At the r2SCAN+rVV10 level, KCuTiTe3 [Cmcm] (wavelength: 633, thickness: 10) shows a reflectance R at λ = 633 nm of 39 %, a negative of the ratio of the real to the imaginary part of the permittivity at 633 nm of 0.00, a lightness in CIE L*a*b* colour space of 61, a CIELAB a* of 13, a CIE 1976 colour parameter b* of 1 and a chroma of 13.

According to r²SCAN, the actinium bismuth telluride AcBiTe [P2₁/m, No. 11] (wavelength: 633, thickness: 10) has a reflectance R at λ = 633 nm of 39 %, a negative of the ratio of the real to the imaginary part of the permittivity at 633 nm of 0.00, a lightness in CIE L*a*b* colour space of 58, a CIELAB a* of 15, a CIE 1976 colour parameter b* of -2 and a chroma of 15.